hexagonal GaHf5Sb3 (P63/mcm, No. 193), neutral Hf-site vacancy, 4d (1/3, 2/3, z) with z = 0, Hf-rich chemical potentials by DFT (r2SCAN) -> unrelaxed formation energy 1.51 eV
D023-Ga3Zr, neutral Ga-site vacancy, in the gallium-rich limit, 4e position at fractional coordinates 0, 0, 0.38 by DFT (r2SCAN) -> unrelaxed formation energy 1.07 eV, change of net moment 0.0 μB
tetragonal AgBaFS (P4/nmm, No. 129), neutral F-site vacancy, F-rich regime by DFT (r2SCAN) -> unrelaxed formation energy 6.69 eV
monoclinic GaIn7O12 (C2/c, No. 15), neutral In-site vacancy, in the indium-rich limit, 4e position at fractional coordinates 0, 0.22, 0.25 by DFT (r2SCAN) -> unrelaxed formation energy 10.23 eV, change of net moment 1 μB
orthorhombic AsIn4P3 (Amm2, No. 38), neutral As-site vacancy, As-rich regime by r2SCAN+rVV10 -> unrelaxed formation energy 3.11 eV, change of net moment 0.9 μB
cubic Pd3S4Y (Pm-3n, No. 223), neutral Y-site vacancy, Y-rich regime by DFT (r2SCAN) -> unrelaxed formation energy 5.56 eV, change of net moment 0.0 μB
tetragonal BaFPZn (P4/nmm, No. 129), neutral P-site vacancy, P-rich regime by DFT (r2SCAN) -> unrelaxed formation energy 2.65 eV
tetragonal Co2MnSi (P4/mmm, No. 123), neutral Mn-site vacancy, Mn-rich regime by DFT (r2SCAN) -> unrelaxed formation energy 3.10 eV, change of net moment -6.8 μB
tetragonal As4CdGe2Mg (I-4, No. 82), neutral As-site vacancy, As-rich regime by r2SCAN+rVV10 -> unrelaxed formation energy 2.70 eV
NiAs-type CoSb (P63/mmc, No. 194), neutral Sb-site vacancy, Sb-rich regime by DFT (r2SCAN) (remark: ends as Co on Sb's site beside a vacancy of Co) -> unrelaxed formation energy 3.14 eV, change of net moment 6.5 μB
trigonal Ga2Mn2Si (P-3m1, No. 164), neutral Mn-site vacancy, Mn-rich regime by DFT (r2SCAN) -> unrelaxed formation energy 0.93 eV
CaAl2O(BO3)2 (R-3c), neutral O vacancy, site 6a at 0 0 0.25, O-rich by DFT (r2SCAN) -> unrelaxed formation energy 6.60 eV, change of net moment 0.0 μB
L12 Al3Lu, neutral Lu-site vacancy, Lu-rich regime by DFT (r2SCAN) -> unrelaxed formation energy 2.87 eV
tetragonal HoSbZr (I4/mmm, No. 139), neutral Sb-site vacancy, Sb-rich regime by r2SCAN+rVV10 -> unrelaxed formation energy 4.79 eV
tetragonal CsPb (I41/acd, No. 142), neutral Pb-site vacancy, Pb-rich regime by DFT (r2SCAN) -> unrelaxed formation energy 1.63 eV, change of net moment 2 μB
rhombohedral Ni3Se2 (R32, No. 155), neutral Ni-site vacancy, Ni-rich regime by DFT (r2SCAN) -> unrelaxed formation energy 0.36 eV, change of net moment 0.0 μB
orthorhombic Gd7O12Y (I212121, No. 24), neutral Gd-site vacancy, 4b site (0.25, 0.78, 0), under Gd-rich conditions by DFT (r2SCAN) -> unrelaxed formation energy 15.07 eV, change of net moment 6 μB
Fe8N (I4/mmm), neutral N vacancy, N-rich by DFT (r2SCAN) -> unrelaxed formation energy 1.57 eV, change of net moment 0.5 μB
tetragonal CoFe3 (P4/mmm, No. 123), neutral Co-site vacancy, Co-rich regime by DFT (r2SCAN) -> unrelaxed formation energy 2.96 eV, change of net moment -1.6 μB
Gd2MoO6 (C2/c), neutral Mo vacancy, Mo-rich by DFT (r2SCAN) -> unrelaxed formation energy 17.64 eV, change of net moment 2 μB
HfO4Zr (Cmmm, No. 65), neutral O-site vacancy, under O-rich conditions, 4j site with fractional coordinates 0, 0.19, 0.5 by DFT (r2SCAN) -> unrelaxed formation energy 7.29 eV, change of net moment 0.0 μB
orthorhombic BaSiSr (Pnma, No. 62), neutral Sr-site vacancy, Sr-rich regime by DFT (r2SCAN) -> unrelaxed formation energy 2.70 eV
Al5Gd3O12 garnet, neutral O-site vacancy, O-rich regime by DFT (r2SCAN) -> unrelaxed formation energy 7.07 eV, change of net moment 0.0 μB
CInTi2 MAX phase, neutral C-site vacancy, C-rich regime by DFT (r2SCAN) -> unrelaxed formation energy 3.75 eV, change of net moment 0.0 μB